Simulation summary

At the PET-OMAD-S (machine-learned potential) level, SnGeSSe in No. 160 (+1.5% isotropic strain within the (0001) plane) shows a mean atomic volume of 23.1 A^3/atom.

At the rVV10 level, a 2D form of 1T-palladium diselenide (4-layer) shows a cleaving energy of 0.79 J/m².

According to r2SCAN+rVV10, Rb3SmY2S6 in C2/m (remark: 4f levels left out) has an energy above the ground-state hull of 1 meV atom⁻¹ and a ρ of 3.93 g/cm^3.

According to EAM (force field), the Fe-Pt-Pd-Ni compound Fe3PtPd2Ni2 in No. 38 (+1% isotropic strain within the (010) plane) has a mean atomic volume of 12.6 A^3/atom.

According to r²SCAN, La2NiZnO6 (lanthanum nickel zinc oxide) in No. 12 has an electron band mass of 1.01 m₀.

According to HSE06+D3, AgC4N3 in Ima2 has a formation enthalpy of 0.55 eV/atom.

At the r²SCAN level, Re3K2C2N2Se5 in No. 14 shows an energy above the ground-state hull of 4 meV atom⁻¹, a crystal binding energy relative to isolated atoms of 4.98 eV/atom, a ρ of 5.36 g/cm^3 and a formation energy per atom including spin-orbit coupling of -0.547 eV/atom.

At the r²SCAN level, the Ni-Au-Ga compound Ni3AuGa2 in No. 123 shows an abs. cross section per particle volume (small sphere in water, 400–700 nm) of 26 μm²/μm³ and an abs. cross section per particle volume (small sphere in water, 700–1350 nm) of 5.1 μm²/μm³.